Computed values

Calculations on sodium manganese oxide (NaMn3O6) (space group P1, triclinic) with GGA-PBE yield a unit cell volume of 226.4 Å³ and a number of formula units Z of 2.

Calculations on SiHF3 (trifluorosilane) (space group R3m, rhombohedral) with r2SCAN+D4 yield a cell volume V (hexagonal axes, 15 atoms) of 217.8 Å³.

Calculations on intermetallic Li4SrIn8 (space group I4/mmm, tetragonal) with r²SCAN yield a cell volume of 589.4 Å³ and a number of formula units Z of 2.

With optB88-vdW, we obtain for GeCu (space group P63/mmc, hexagonal) a cell volume of 64.73 Å³ and a number of atoms in the cell of 4.

With GGA-PBEsol, we obtain for CaMg3H4N4 (space group P2, monoclinic) a cell volume V (12 atoms) of 124.8 Å³.

With PET-OMAD-S (machine-learned potential), we obtain for intermetallic Ti5Zn (space group P4/mmm, tetragonal) (remark: doubtful: it relaxed to a cell whose proportions differ from the given one's by over 8%) a unit cell volume of 96.21 Å³ and a number of atoms in the cell of 6.

Calculations on magnesium metagermanate ilmenite with GGA-PBE yield a volume of the unit cell (hexagonal axes) of 303.4 Å³ and a number of atoms in the cell of 30.

With r2SCAN+rVV10, we obtain for BaTi3Sb4 (space group Fmmm) a unit cell volume of 1567 Å³, a number of formula units Z of 8 and a volume per atom of 24.49 Å³.

With r²SCAN, we obtain for Li2Mn(SO4)F2 (space group P-1) a cell volume V of 212.0 Å³ and a number of formula units Z of 2.

With PET-OMAD-S (machine-learned potential), we obtain for intermetallic Nb4W3Mo4 (space group C2/m, monoclinic) a unit cell volume of 355.0 Å³ and a number of atoms in the cell of 22.

With MACE-MPA-0 (machine-learned potential), we obtain for Zn2SnSiN4 (space group I-4, tetragonal) a volume of the conventional unit cell of 195.9 Å³ and a number of atoms in the cell of 16.

Calculations on intermetallic Zr2TaIr (space group Cmmm, orthorhombic) with GGA-PBEsol yield a unit cell volume (Z = 2) of 147.7 Å³.

With PET-OMat-S (machine-learned potential), we obtain for CuPt-type InGaP2 a unit-cell volume (hexagonal axes) of 283.7 Å³, a number of formula units Z of 3 and a volume per atom of 23.65 Å³.

With MACE-MPA-0 (machine-learned potential), we obtain for W2In2BC (space group Amm2, orthorhombic) a cell volume V of 181.9 Å³ and a number of formula units Z of 2.

Calculations on intermetallic LaPtZnGa (space group R3m, rhombohedral) with GGA-PBEsol yield a unit cell volume (hexagonal axes, 12 atoms) of 251.0 Å³ and a volume per atom of 20.91 Å³.

Calculations on Sn7Si (space group P-4m2) with SevenNet-0 (machine-learned potential) yield a unit cell volume of 272.9 Å³, a number of atoms in the cell of 8 and a volume per atom of 34.11 Å³.